Computed values

Crystal; Space group; Case; Functional; Remark; Result
Ga5NAs4; Imm2, No. 44; -; PBEsol; -; atomic volume 19.9 Å3/atom
In2SnSe; I-42d, No. 122; -; HSE06; -; calculated energy gap 0.13 eV
Ni2Cu3In5; P3m1, No. 156; -; PET-OMat-S (machine-learned potential); without LO-TO splitting; ω_max(Γ) 224 1/cm
Na2Te2O5; C2/c, No. 15; substitutional Pr on the Na site (Pr_Na), site 8f at 0.17 0.01 0.71; r²SCAN with HSE06 band edges; further charges may be stable; "ZPL position for hole capture by a center of charge 0 2.37 eV; E_rel (h⁺ capture at q = 0) 1.10 eV; mean phonon energy of the q → q + 1 hole-capture transition with q = 0 44 meV; lower limit of the Huang-Rhys parameter for hole capture at q = 0 25.0; classical NMP hole-capture barrier (initial charge state 0) 0.37 eV; PL peak position for radiative hole capture by the 0 charge state 1.27 eV"
BaSmAl4; F-43m, No. 216; -; PBEsol with the coupling to phonons; -; γ 9.72 mJ/(mol K²)
Na3Np2PuS6; C2/m; -; r2SCAN; -; "m_e* (DOS) 6.1 m_0; effective conduction band density of states (300 K) 3.8e+20 per cm³; energy separation to the next conduction band of the same spin 0.04 eV; separation between E_c↑ and E_c↓ 0.81 eV; valence-band hole effective mass 1.9 m_0; density of states effective mass of holes 2.0 m_0"
amorphous Si0.78Y0.22O0.299N1.061; -; -; r²SCAN with HSE06's shift; a learned potential made the glass; "calculated Tauc-plot optical bandgap 4.397 eV; RI at 633 nm 2.057"
MoCrFe; R-3m, No. 166; -; r2SCAN; -; "saturation magnetization 0.41 T; spin polarization at E_F -21 %"